Crystal  Symmetry  Case  Functional  Remark  Result
Cs2 O12 Rh1 U3  R-3m, #166  -  r2SCAN  -  enthalpy of formation -2.71 eV atom⁻¹
P6 Sn2 Sr5  Pbam, #55  -  r2SCAN+rVV10  -  distance to the convex hull 0.0 meV per atom; cohesive energy per atom 3.97 eV atom⁻¹; density 4.11 g/cm^3; formation enthalpy with spin-orbit coupling -1.050 eV atom⁻¹
Ni1 Ta1 V1  Imma, #74  -  r2SCAN  -  absolute value of eQV_zz/h at the vanadium nucleus 2.93 MHz; highest-frequency V NQR line 0.607 MHz; main component V_zz of the EFG tensor at Ni -3.06 ×10²¹ V/m²; Ni-site field-gradient asymmetry parameter 0.43; absolute value of eQV_zz/h at the nickel nucleus 12.0 MHz; highest-frequency Ni NQR line 6.18 MHz
Co1 Cu2 Li1  P-6m2, #187  -  r2SCAN  -  density 6.89 g/cm^3; cohesive energy per atom 3.42 eV atom⁻¹; electronic density of states at the Fermi level N(E_F) 0.535 per eV per atom
C4H6FKN2O6S  P-1  electrons  r2SCAN with spin–orbit coupling  The electrons are so heavy that they may hop rather than move in bands, which the calculation assumes  S (900 K, doping 1e+18 cm⁻³) -775 uV/K; S (900 K, doping 1e+19 cm⁻³) -576 uV/K; S (900 K, doping 1e+20 cm⁻³) -377 uV/K; S (900 K, doping 1e+21 cm⁻³) -172 uV/K
Ga2 In1 Ir3  P4/mmm, #123  -  r2SCAN  -  density of states at the Fermi level 0.29 per eV per atom
Mg2 N8 Si5  Cc, #9  T = 600 K  r2SCAN  -  frequency at 50% cumulative lattice thermal conductivity 77 cm-1; frequency at 90% cumulative lattice thermal conductivity 418 cm-1
Ge1 N1 V3  Cmcm, #63  (010) surface, Ge termination above 2 V  r2SCAN  -  surface formation energy 2.35 J/m²